Calculated properties

C4Se6 (space group P21/c, no. 14)
functional: r2SCAN+D3(BJ)
unit cell volume (20 atoms): 443.2 Å³

WHfN3 (space group Cmcm, no. 63)
functional: r2SCAN
unit cell volume: 210.8 Å³
number of atoms in the cell: 20